Calculated properties

formula & space group & system & method & surface ionization potential (IP) [eV] \\
\hline
C2H10F10N2Np2 & C2/c, #15 & (10-1)-oriented surface, terminated by F (out of H2F) over F, 2 H (out of H2F) and F, from the bulk band edges & r2SCAN+rVV10 & 6.26 \\